When GaIn₃N₄ [No. 156] is calculated with DFT (PBEsol), the unit cell volume is 115.7 Å³, the number of formula units Z is 1 and the volume per atom is 14.47 Å³.

When Nb₅Cr [No. 65] is calculated with OFR2, the volume of the unit cell (12 atoms) is 199.4 Å³.

We ran DFT (r2SCAN) on BaWF₈ [No. 129] and found that its unit cell volume (Z = 2) is 260.0 Å³.

We ran DFT (r2SCAN) on Mn2Ir5GeB2 [P4/mbm] and found that its volume of the unit cell is 255.8 Å³ and its number of formula units Z is 2.

When NaLaMgH₆ [No. 156] is calculated with DFT (r2SCAN), the volume of the conventional unit cell (Z = 1) is 96.93 Å³.

When LaPt₃Al₂ [No. 191] is calculated with DFT (r2SCAN), the cell volume V (6 atoms) is 108.9 Å³.

We ran DFT (r2SCAN) on TaNbB₂ [No. 187] and found that its cell volume V is 58.47 Å³ and its number of formula units Z is 1.

When ordered In₀.₅Al₀.₅P₀.₅As₀.₅ [No. 25] is calculated with PET-MAD-S 1.6 (machine-learned potential), the volume of the unit cell (12 atoms) is 290.6 Å³.

We ran DFT (PBEsol) on ScGa3Al3N7 [Cm] and found that its unit-cell volume is 318.0 Å³ and its number of formula units Z is 2.

We ran PET-MAD-S 1.6 (machine-learned potential) on TeMoO6 [P4/mmm] and found that its conventional cell volume is 108.6 Å³ and its number of atoms in the cell is 8.

When AlBP₂ [No. 115] is calculated with DFT (LDA), the unit-cell volume (Z = 1) is 61.43 Å³.

When Ra2YInO5 [P21/m] is calculated with DFT (r2SCAN), the conventional cell volume (Z = 2) is 336.1 Å³ and the volume per atom is 18.67 Å³.